First-principles data

crystal, symmetry, system, theory, remark, solution energy relative to the elemental solute [eV]
cubic Zr4BN3, Pm-3m, dilute oxygen replacing nitrogen, r2SCAN meta-GGA, with a chemical potential of -3.56 eV for the replaced atom, -5.30